DFT results

Task: estimate the r2SCAN result for τ-boride Co₂₀Al₃B₆.
Answer: average Bader volume of Co 11.0 Å³, average Bader volume of Al 5.3 Å³ and average Bader volume of B 7.4 Å³

Q: What does r2SCAN give for Ti₃RhN (Cmcm)?
A: The average Bader volume of Ti is 10.4 Å³, the average Bader volume of Rh is 24.2 Å³ and the average Bader volume of N is 11.4 Å³.

Q: What does r2SCAN give for Ti₆RuSb₂ (P6̄2m)?
A: The average Bader volume of Ti is 12.6 Å³, the average Bader volume of Ru is 26.7 Å³ and the average Bader volume of Sb is 29.3 Å³.

Task: estimate the r2SCAN+rVV10 result for SrPu₄S₈ (C2/m).
Answer: average Bader volume of Sr 20.3 Å³, average Bader volume of Pu 19.9 Å³ and average Bader volume of S 34.5 Å³

Q: What does r2SCAN give for Ti₄FeNi (F4̄3m)?
A: The average Bader volume of Ti is 12.6 Å³, the average Bader volume of Fe is 19.5 Å³ and the average Bader volume of Ni is 20.1 Å³.

Task: estimate the r2SCAN result for YZnAl (C2/m).
Answer: average Bader volume of Y 16.9 Å³, average Bader volume of Zn 23.5 Å³ and average Bader volume of Al 20.9 Å³

Task: estimate the r2SCAN result for SrMnOS (Cmc2₁).
Answer: average Bader volume of Sr 18.3 Å³, average Bader volume of Mn 13.5 Å³, average Bader volume of O 16.7 Å³ and average Bader volume of S 32.0 Å³

Task: estimate the r2SCAN result for KAtO₃ (R3m).
Answer: average Bader volume of K 19.4 Å³, average Bader volume of At 15.2 Å³ and average Bader volume of O 16.5 Å³

Q: What does r2SCAN give for Ta₅W₄Zn (P4/mmm)?
A: The average Bader volume of Ta is 15.0 Å³, the average Bader volume of W is 19.0 Å³ and the average Bader volume of Zn is 15.0 Å³.

Task: estimate the r2SCAN+rVV10 result for SnTeSe₄ (P2/m).
Answer: average Bader volume of Sn 17.0 Å³, average Bader volume of Te 21.8 Å³ and average Bader volume of Se 31.2 Å³

Task: estimate the r2SCAN result for Zr₆PtSn (Pm3̄).
Answer: average Bader volume of Zr 18.2 Å³, average Bader volume of Pt 30.5 Å³ and average Bader volume of Sn 29.4 Å³

Task: estimate the r2SCAN+U result for Pb₃Fe₂(PO₄)₄ (P2₁/c).
Answer: average Bader volume of Pb 23.6 Å³, average Bader volume of Fe 7.6 Å³, average Bader volume of P 2.8 Å³ and average Bader volume of O 14.9 Å³